crystal & space group & method & remark & result \\
\hline
monoclinic Ti₆C₂N & C2/m & r²SCAN & the magnetic order is undecided & net moment per formula unit 0.29 μB \\
Rb3LiBr4 & Pmmn & r²SCAN+rVV10 & - & magnetic moment 0.00 μB/formula unit \\
tetragonal strontium calcium oxide Sr₄CaO₅ & I4/m & HSE06 & - & total magnetic moment per formula unit 0.00 μB \\
cubic MnCu₃ intermetallic & Pm3̄m & r²SCAN & - & magnetic moment per formula unit 0.00 μB \\
orthorhombic osmium triiodide & Pmmn & r²SCAN+rVV10 & - & total spin moment 0.00 μB/formula unit \\
rhombohedral titanium vanadium molybdenum selenide TiV₂MoSe₆ & R3 & TASK & another spin order may be lower & net magnetic moment 8.0 μB per formula unit \\
tetragonal uranium gold arsenide UAuAs₂ & P4/nmm & HSE06 & another spin order may be lower & magnetic moment 2.25 μB per formula unit \\
orthorhombic calcium copper oxide CaCu₄O₅ & Pmmn & r²SCAN+U+rVV10 & - & magnetic moment per formula unit 0.00 μB \\
rhombohedral strontium chromium oxide Sr₃Cr₂O₈ & R3̄m & PBE+D3 & - & net magnetic moment 2.00 μB per formula unit \\
orthorhombic La₃CTe & Pnma & GGA-PBEsol & - & magnetic moment 0.00 μB per formula unit \\
CoNiCu2 & Pmm2 & LDA & another spin order may be lower & net magnetic moment 1.98 μB per formula unit \\
cubic Fe₃Ni intermetallic & Pm3̄n & r²SCAN & - & total magnetic moment 9.1 μB/formula unit \\
rhombohedral bismuth ferrite & R3m & r²SCAN & other calculations of this phase find no net moment & net magnetic moment 5.0 μB/formula unit \\
cubic manganese rhodium cobalt silicide MnRhCoSi & F4̄3m & r²SCAN & - & M_tot per f.u. 5.00 Bohr magnetons \\
hexagonal gallium aluminum arsenide GaAlAs₂ & P6₃mc & r²SCAN+rVV10 & - & magnetic moment 0.00 μB/formula unit \\
orthorhombic sodium cadmium zinc antimonide Na₂CdZnSb₂ & Pmn2₁ & GGA-PBE & - & net moment per formula unit 0.00 μB \\